Calculated properties

bixbyite-type alumina / SevenNet-l3i5 (machine-learned potential) / unit cell volume 723.8 Å³ / number of atoms in the cell 80